Computed values

intermetallic Pd5Cu4Ga (P4/mmm)
functional: DFT (r2SCAN)
⟨ε2^inter⟩ (800–2500 nm): 37

intermetallic La11Cu4Al9 (Cmmm)
functional: DFT (r2SCAN)
computed energy gap: 0.0 eV

CuAg3Si2Se6 (P1), 4 GPa
functional: DFT-PBEsol
mean atomic volume: 21 A^3/atom

La3MgO (lanthanum magnesium oxide) (Imm2)
functional: r2SCAN+rVV10
lightness (L*): 82
CIE a*: -1
b*: 7
C*: 7

Hg3PuS2Cl6 (C2/m)
functional: r2SCAN+rVV10
μ_0M_s: 0.14 T

SrTi3O4 (strontium titanium oxide) (Ccc2)
functional: r2SCAN+U
magnetic moment per atom: 0.0 μB/atom

YGe2 (yttrium germanide) (I41/amd)
functional: HSE12s
mean atomic volume: 22 A^3/atom

Sr3OSe2 (P-3m1)
functional: DFT-PBEsol
lowest Γ-point phonon frequency excluding acoustic modes (imaginary reported as negative): 72.39 cm-1

Yb4Mg3H14 (ytterbium magnesium hydride) (P-62m)
functional: DFT (r2SCAN)
mean Yb Bader volume: 15.8 Å3
mean Mg Bader volume: 5.5 Å3
mean H Bader volume: 9.8 Å3

maslovite (BiPtTe)
functional: DFT (r2SCAN)
superconducting gap Δ: 0.051 meV
λL: 62 nm
ξ: 1600 nm
electronic heat capacity coefficient renormalised by electron-phonon coupling: 4.7 mJ/(K² mol of formula units)
electronic density of states N(EF) for both spin directions: 0.46 per eV per atom
ħΩ_p: 3.9 eV

CoBr2 (cobalt(II) bromide) (P-3m1)
functional: PBE+D3
remark: D3 may have made this false; of the electrons alone, at long wavelengths
index of refraction: 2.98
double refraction: 0.953

ordered Sr0.8Ca0.2S (I4/mmm), p-type carriers
functional: r2SCAN with spin–orbit coupling
900 K Seebeck coefficient when doped to 1e+18 carriers per cubic centimeter: 724 μV K⁻¹
900 K Seebeck coefficient when doped to 1e+19 carriers per cubic centimeter: 526 μV K⁻¹
900 K Seebeck coefficient when doped to 1e+20 carriers per cubic centimeter: 331 μV K⁻¹
900 K Seebeck coefficient when doped to 1e+21 carriers per cubic centimeter: 161 μV K⁻¹